First-principles data

## Cr2MnNiO6 (R3, rhombohedral)
r2SCAN+U results
cell volume (hexagonal axes): 288.6 Å³
number of atoms in the cell: 30
volume per atom: 9.620 Å³

## CaZrCoSi (P4/nmm)
r²SCAN results
cell volume: 176.6 Å³
number of atoms in the cell: 8

## Ni2MgLuP2 (P63/mmc, hexagonal)
r²SCAN results
cell volume: 181.0 Å³
number of atoms in the cell: 12

## CsCl-type AgLi
GGA-PBE results
cell volume: 32.04 Å³
number of formula units Z: 1

## GaCuSTe (P-3m1, trigonal)
rVV10 results
cell volume: 193.6 Å³
number of formula units Z: 2

## Al2NP (P3m1, trigonal)
GGA-PBEsol results
cell volume: 59.74 Å³
number of formula units Z: 1
volume per atom: 14.94 Å³

## Ba2PbSnF8 (P4mm)
PBE+D3(BJ) results
cell volume: 213.6 Å³
number of atoms in the cell: 12
volume per atom: 17.80 Å³

## CsAuO (I4/mmm)
BEEF-vdW results
cell volume (Z = 8): 698.8 Å³

## Pt3PdCoFe5 (Pmm2, orthorhombic)
PET-OMat-S (machine-learned potential) results
cell volume: 134.6 Å³
number of formula units Z: 1
volume per atom: 13.46 Å³

## Sc3Te2S2 (C2/m)
r²SCAN results
cell volume (14 atoms): 333.6 Å³

## Pb2BrCl3 (Pmn21)
r2SCAN+rVV10 results
cell volume: 329.6 Å³
number of formula units Z: 2
volume per atom: 27.47 Å³

## SnGaPd4Ba2 (P21/m, monoclinic)
r2SCAN+rVV10 results
cell volume: 388.8 Å³
number of formula units Z: 2

## CoBaTe3 (P21/m, monoclinic)
r²SCAN results
cell volume (40 atoms): 1264 Å³

## TiNb5Ge3 (R3)
PET-OMat-S (machine-learned potential) results
cell volume (hexagonal axes, 27 atoms): 494.3 Å³
volume per atom: 18.31 Å³

## LuSi2NbO8 (I-4m2, tetragonal)
PET-OMat-S (machine-learned potential) results
cell volume (Z = 2): 266.8 Å³
volume per atom: 11.11 Å³

## CuPt-ordered Ga2PAs (R3m)
GGA-PBEsol results
cell volume (hexagonal axes): 256.3 Å³
number of atoms in the cell: 12

## divanadium nitride (P42/mnm, tetragonal)
r²SCAN results
cell volume (6 atoms): 63.31 Å³

## wurtzite zinc selenide (P63mc, hexagonal)
GGA-PBEsol results
cell volume (Z = 2): 89.84 Å³
volume per atom: 22.46 Å³

## BaGeH3 (C2/m, monoclinic)
HSE results
cell volume: 386.6 Å³
number of formula units Z: 4

## Sn2Al3RuY3 (P-62m, hexagonal)
r²SCAN results
cell volume (9 atoms): 197.6 Å³

## BiBa3AsS8 (P3m1, trigonal)
LAK results
cell volume (13 atoms): 384.9 Å³

## In2Tl2Al3Bi7 (R3m)
GGA-PBEsol results
cell volume (hexagonal axes): 1511 Å³
number of formula units Z: 3

## orthorhombic silicon diselenide
r2SCAN+D3(BJ) results
cell volume: 335.6 Å³
number of atoms in the cell: 12

## TiHf2C3 (P-3m1, trigonal)
GGA-PBEsol results
cell volume: 68.79 Å³
number of atoms in the cell: 6